r²SCAN with HSE06 band edges gives interstitial Ba in Ba3HfF10 [Cmcm] (in the growth that favours it most) (remark: further charges may be stable) an energy of formation for net charge +2 with the electron chemical potential at the VBM of -7.81 eV and an energy of formation for net charge 0 with the electron chemical potential at the VBM of 6.29 eV.
r²SCAN+rVV10 with HSE06 band edges predicts that F on S's site in Sb8Se3S9 [P-1] (site 2i at 0.06 0.06 0.38, in the growth that favours it most) (remark: further charges may be stable) has an energy of formation for net charge +1 with the electron chemical potential at the VBM of -0.53 eV, an energy of formation for net charge 0 with the electron chemical potential at the VBM of 0.77 eV and an energy of formation for net charge -1 with the electron chemical potential at the VBM of 1.90 eV.
r²SCAN with HSE06 band edges gives the Mg_Cu defect in Cu₂WO₄ [P1̄] (Wyckoff position 2i (0.22, 0.7, 0.4), at the chemical potential limit that most favours the defect) (remark: further charges may be stable) an energy of formation for net charge +1 with the electron chemical potential at the VBM of 0.28 eV, an energy of formation for net charge 0 with the electron chemical potential at the VBM of 1.95 eV and an energy of formation for net charge -1 with the electron chemical potential at the VBM of 4.83 eV.
r²SCAN+rVV10 with HSE06 band edges predicts that Li on Cd's site in MgCd3S4 [P-43m] (in the growth that favours it most) has an energy of formation for net charge +1 with the electron chemical potential at the VBM of 1.00 eV, an energy of formation for net charge 0 with the electron chemical potential at the VBM of 1.27 eV and an energy of formation for net charge -1 with the electron chemical potential at the VBM of 1.79 eV.
r²SCAN with HSE06 band edges gives the O_Sb defect in CdSb-type ZnSb (growth conditions most conducive to defect formation) an energy of formation for net charge +1 with the electron chemical potential at the VBM of 2.44 eV, an energy of formation for net charge 0 with the electron chemical potential at the VBM of 2.36 eV, an energy of formation for net charge -1 with the electron chemical potential at the VBM of 2.37 eV, an energy of formation for net charge -2 with the electron chemical potential at the VBM of 2.38 eV and an energy of formation for net charge -3 with the electron chemical potential at the VBM of 2.42 eV.
r²SCAN+rVV10 with HSE06 band edges predicts that Mg vacancy in SrCaMgSbAs [Cmc21] (in the growth that favours it most) has an energy of formation for net charge +4 with the electron chemical potential at the VBM of 2.55 eV, an energy of formation for net charge +3 with the electron chemical potential at the VBM of 2.55 eV, an energy of formation for net charge +1 with the electron chemical potential at the VBM of 3.25 eV, an energy of formation for net charge -1 with the electron chemical potential at the VBM of 2.94 eV and an energy of formation for net charge -2 with the electron chemical potential at the VBM of 3.15 eV.
r²SCAN with HSE06 band edges gives interstitial H in rhombohedral AgBiSe2 [R-3m] (in the growth that favours it most) an energy of formation for net charge +1 with the electron chemical potential at the VBM of 1.10 eV, an energy of formation for net charge 0 with the electron chemical potential at the VBM of 1.82 eV and an energy of formation for net charge -1 with the electron chemical potential at the VBM of 2.58 eV.
r²SCAN with HSE06 band edges predicts that interstitial Al in InAlN2 [I-42d] (in equilibrium with the phases into which the crystal would decompose) (remark: further charges may be stable) has an energy of formation for net charge +3 with the electron chemical potential at the VBM of -0.75 eV.
r²SCAN with HSE06 band edges gives the As_P defect in Sr₃P₁₄ [P2₁/c] (4e (0.43, 0.55, 0.82), under optimal growth conditions for forming this defect) (remark: further charges may be stable) an energy of formation for net charge +2 with the electron chemical potential at the VBM of -0.38 eV and an energy of formation for net charge 0 with the electron chemical potential at the VBM of 0.05 eV.
r²SCAN with HSE06 band edges predicts that the Teᵢ defect in B3 BeTe (growth conditions most conducive to defect formation) has an energy of formation for net charge +2 with the electron chemical potential at the VBM of 3.73 eV, an energy of formation for net charge +1 with the electron chemical potential at the VBM of 3.96 eV, an energy of formation for net charge 0 with the electron chemical potential at the VBM of 4.39 eV, an energy of formation for net charge -1 with the electron chemical potential at the VBM of 7.75 eV and an energy of formation for net charge -2 with the electron chemical potential at the VBM of 10.14 eV.
r²SCAN with HSE06 band edges predicts that the Hᵢ defect in cubic BP (growth conditions most conducive to defect formation) has an energy of formation for net charge +1 with the electron chemical potential at the VBM of 2.34 eV and an energy of formation for net charge -1 with the electron chemical potential at the VBM of 4.74 eV.
r²SCAN+rVV10 with HSE06 band edges gives the Hᵢ defect in Ba₃P₂Se₈ [P2₁/c] (growth conditions most conducive to defect formation) an energy of formation for net charge +1 with the electron chemical potential at the VBM of 0.39 eV and an energy of formation for net charge -1 with the electron chemical potential at the VBM of 3.23 eV.
r²SCAN with HSE06 band edges gives the Nᵢ defect in Zn₄P₆N₁₂S [I4̄3m] (at the chemical potentials of the host's decomposition phases) (remark: further charges may be stable) an energy of formation for net charge +1 with the electron chemical potential at the VBM of 2.71 eV, an energy of formation for net charge 0 with the electron chemical potential at the VBM of 4.51 eV, an energy of formation for net charge -1 with the electron chemical potential at the VBM of 7.66 eV, an energy of formation for net charge -2 with the electron chemical potential at the VBM of 13.49 eV and an energy of formation for net charge -3 with the electron chemical potential at the VBM of 18.10 eV.
r²SCAN with HSE06 band edges gives the N_S defect in arsenopyrite-type RuSbS (growth conditions most conducive to defect formation) an energy of formation for net charge +1 with the electron chemical potential at the VBM of 2.68 eV and an energy of formation for net charge -1 with the electron chemical potential at the VBM of 3.68 eV.
r²SCAN with HSE06 band edges predicts that the V_Sn defect in stannite Cu₂CdSnS₄ (growth conditions most conducive to defect formation) has an energy of formation for net charge +2 with the electron chemical potential at the VBM of 2.75 eV, an energy of formation for net charge +1 with the electron chemical potential at the VBM of 3.01 eV, an energy of formation for net charge -2 with the electron chemical potential at the VBM of 4.82 eV and an energy of formation for net charge -3 with the electron chemical potential at the VBM of 6.37 eV.
r²SCAN with HSE06 band edges predicts that the C_P defect in Mg₂Si₂AsP₃ [C2] (2b site (0, 0.72, 0.5), under growth conditions most favorable to the defect) has an energy of formation for net charge 0 with the electron chemical potential at the VBM of 3.02 eV and an energy of formation for net charge -1 with the electron chemical potential at the VBM of 3.12 eV.
r²SCAN with HSE06 band edges gives the Al_Ti defect in ZnTi(BO₃)₂ [P2₁/c] (growth conditions most conducive to defect formation) (remark: further charges may be stable) an energy of formation for net charge -1 with the electron chemical potential at the VBM of 2.51 eV.
r²SCAN+rVV10 with HSE06 band edges gives interstitial Mg in 2H-WS2 [P63/mmc] (in the growth that favours it most) (remark: further charges may be stable) an energy of formation for net charge +2 with the electron chemical potential at the VBM of 0.88 eV, an energy of formation for net charge +1 with the electron chemical potential at the VBM of 2.11 eV and an energy of formation for net charge 0 with the electron chemical potential at the VBM of 3.57 eV.
r²SCAN with HSE06 band edges predicts that the Znᵢ defect in MgZn₃S₄ [I4̄2m] (growth conditions most conducive to defect formation) has an energy of formation for net charge +2 with the electron chemical potential at the VBM of -1.76 eV and an energy of formation for net charge 0 with the electron chemical potential at the VBM of 3.87 eV.
r²SCAN+rVV10 with HSE06 band edges gives a terbium-for-germanium substitution in Ge4Te3Se [R3m, No. 160] (Wyckoff position 9b at (0.16, 0.84, 0.33), most favourable chemical potential limit for the defect) an energy of formation for net charge +1 with the electron chemical potential at the VBM of 0.55 eV, an energy of formation for net charge 0 with the electron chemical potential at the VBM of 1.03 eV and an energy of formation for net charge -1 with the electron chemical potential at the VBM of 1.78 eV.
r²SCAN+rVV10 with HSE06 band edges predicts that the Naᵢ defect in NaSmSe₂ [R3̄m] (growth conditions most conducive to defect formation) has an energy of formation for net charge +1 with the electron chemical potential at the VBM of -1.24 eV and an energy of formation for net charge 0 with the electron chemical potential at the VBM of 1.26 eV.
r²SCAN with HSE06 band edges gives interstitial O in Mg4Nb2O9 [P-3c1] (in the growth that favours it most) an energy of formation for net charge +3 with the electron chemical potential at the VBM of 0.89 eV, an energy of formation for net charge +2 with the electron chemical potential at the VBM of 1.23 eV, an energy of formation for net charge +1 with the electron chemical potential at the VBM of 1.68 eV, an energy of formation for net charge 0 with the electron chemical potential at the VBM of 2.85 eV, an energy of formation for net charge -1 with the electron chemical potential at the VBM of 6.13 eV and an energy of formation for net charge -2 with the electron chemical potential at the VBM of 8.73 eV.
r²SCAN with HSE06 band edges predicts that K on Rb's site in Rb3PdH5 [P4/mbm] (site 4h at 0.18 0.68 0.5, in equilibrium with the phases into which the crystal would decompose) has an energy of formation for net charge +2 with the electron chemical potential at the VBM of -2.21 eV, an energy of formation for net charge 0 with the electron chemical potential at the VBM of -0.02 eV and an energy of formation for net charge -2 with the electron chemical potential at the VBM of 8.29 eV.
r²SCAN+rVV10 with HSE06 band edges predicts that P on In's site in wurtzite InP [P63mc] (in the growth that favours it most) has an energy of formation for net charge +2 with the electron chemical potential at the VBM of 0.29 eV, an energy of formation for net charge 0 with the electron chemical potential at the VBM of 1.93 eV, an energy of formation for net charge -1 with the electron chemical potential at the VBM of 3.61 eV and an energy of formation for net charge -2 with the electron chemical potential at the VBM of 5.71 eV.